Computed values

MgHfCu2 (space group P4/mmm) | r²SCAN | real permittivity ε′ at 633 nm: -8.1 | imaginary relative permittivity (2nk) at 633 nm: 13
La4O2Se3 (space group C2/m, no. 12) | r²SCAN | EFG V_zz (O): 0.40 ×10²¹ V/m² | EFG asymmetry parameter η at the O site: 0.02 | magnitude of the O quadrupole coupling constant: 0.246 MHz | maximum oxygen nuclear quadrupole resonance (NQR) frequency: 0.074 MHz
Y3AsSe2 (space group Immm, no. 71) | r²SCAN | B_0: 82 GPa
SrMo3(BO3)4 (space group P1, no. 1) | r2SCAN+U (remark: without LO-TO splitting) | maximum zone-center phonon frequency (no LO-TO splitting): 1371 cm-1
NbS3-I, P_S center, most favourable growth environment for this defect, position 2i, (x, y, z) = (0.04, 0.13, 0.84) | r2SCAN+rVV10 with HSE06 band edges | formation energy (E_F = E_g/2): 1.18 eV
Sc8Te (space group P-62m) | r²SCAN | ρλ along the worst axis: 62.4 ×10⁻¹⁶ Ω m²
CoPd2Au (space group P4/mmm, no. 123) | r²SCAN | EFG V_zz (Co): -5.48 ×10²¹ V/m² | EFG asymmetry parameter η at the Co site: 0.00 | magnitude of the Co quadrupole coupling constant: 55.7 MHz | maximum cobalt nuclear quadrupole resonance (NQR) frequency: 11.9 MHz | EFG V_zz (Pd): 1.82 ×10²¹ V/m² | EFG asymmetry parameter η at the Pd site: 0.00
La4CrGa12 (space group Im-3m, no. 229) | r²SCAN | magnetic moment: 0.0 Bohr magnetons per atom